When Cu2CdI2Br2 (P2) is calculated with r²SCAN+rVV10, the distance to the next valence band is 0.01 eV.

We ran r²SCAN+rVV10 on the 121Sb nuclear gamma resonance (NGR) spectrum of LiPaSb2S6 (R3) and found that its mean isomer shift against InSb is -6.89 mm/s.

We ran DFT (LDA) on an ultrathin sheet of InGaS2 (P63mc) (3 ML) and found that its calculated band gap is 0.97 eV.

When Li3In2 (R-3m) is calculated with DFT (r2SCAN), the shear modulus is 25.7 GPa, the Young's modulus is 61.7 GPa, the Poisson ratio is 0.20, the density is 4.39 g/cm³, the hydrostatic bulk modulus is 33.9 GPa and the universal anisotropy index is 2.7.

When the interface between Zr2Si and Si (100), with Mo segregation is calculated with DFT (r2SCAN), the interface energy is 0.60 J/m².

We ran DFT (r2SCAN) on NbPd5As (P4/mmm) and found that its log moment slope with log volume is 4.27 and its hydrostatic bulk modulus is 172 GPa.

We ran hybrid DFT (HSE06) on C7H8N2O3 (Pnma) and found that its calculated least direct gap is 2.33 eV and its calculated band gap with spin-orbit coupling is 2.26 eV.

When Ag3P11 (Cm) (300 K) is calculated with DFT (r2SCAN), the frequency below which heat is carried in 100 nm grains (50%) is 44 cm-1 and the frequency below which heat is carried in 100 nm grains (90%) is 186 cm-1.